First-principles data

r2SCAN+rVV10 predicts that AgVTe4 (C2/m) has an energy above the convex hull of 82 meV atom⁻¹, an atomization energy per atom of 3.23 eV/atom, a Fermi-level density of states of 0.21 per eV per atom, a γ_band of 3.00 mJ/(mol K²), a calculated density of 6.71 g/cm^3 and a formation energy E_f calculated with spin–orbit coupling (SOC) of -0.208 eV/atom.

PBEsol+DMFT predicts that Ni4Sn3Sb (C2/m) has a γ of 10.520 mJ/(mol K²).

PBEsol+DMFT predicts that Ti2Pt (C2/m) has a γ of 4.392 mJ/(mol K²).

r²SCAN gives TiPd4Al3 (R-3m) an energy above the convex hull of 35 meV atom⁻¹, an atomization energy per atom of 4.80 eV/atom, a Fermi-level density of states of 0.50 per eV per atom, a γ_band of 9.44 mJ/(mol K²) and a calculated density of 7.88 g/cm^3.

r²SCAN gives Sc3NiZn2 (P4/mmm) an energy above the convex hull of 3 meV atom⁻¹, an atomization energy per atom of 3.70 eV/atom, a Fermi-level density of states of 0.67 per eV per atom, a γ_band of 9.48 mJ/(mol K²) and a calculated density of 5.14 g/cm^3.

PBEsol+DMFT gives the VFeSb(11-20) surface (P63/mmc) (d_slab = 8.7 Å) a γ of 28.323 mJ/(mol K²).

r²SCAN gives HfAu4In (C2/m) an energy above the convex hull of 9 meV atom⁻¹, an atomization energy per atom of 4.16 eV/atom, a Fermi-level density of states of 0.18 per eV per atom, a γ_band of 2.52 mJ/(mol K²), a calculated density of 15.97 g/cm^3 and a formation energy E_f calculated with spin–orbit coupling (SOC) of -0.440 eV/atom.

PBEsol+DMFT predicts that Hf3VN4 (Pmm2) has a γ of 12.696 mJ/(mol K²).

PBEsol+DMFT predicts that a sheet of Ni5AsTe2 (I4/mmm) (3 layers) has a γ of 16.808 mJ/(mol K²).

r²SCAN gives YAgAuZn (F-43m) an energy above the convex hull of 108 meV atom⁻¹, an atomization energy per atom of 3.42 eV/atom, a Fermi-level density of states of 0.54 per eV per atom, a γ_band of 5.08 mJ/(mol K²), a calculated density of 9.81 g/cm^3 and a formation energy E_f calculated with spin–orbit coupling (SOC) of -0.464 eV/atom.

r²SCAN gives VMnFeSi (F-43m) an energy above the convex hull of 0.0 meV atom⁻¹, an atomization energy per atom of 4.72 eV/atom, a Fermi-level density of states of 0.07 per eV per atom, a γ_band of 0.60 mJ/(mol K²) and a calculated density of 7.25 g/cm^3.

r²SCAN predicts that Nd2AuP2O (C2/m) (remark: 4f levels left out) has an energy above the convex hull of 0.0 meV atom⁻¹, a Fermi-level density of states of 0.07 per eV per atom, a γ_band of 0.90 mJ/(mol K²), a calculated density of 7.72 g/cm^3 and a formation energy E_f calculated with spin–orbit coupling (SOC) of -1.857 eV/atom.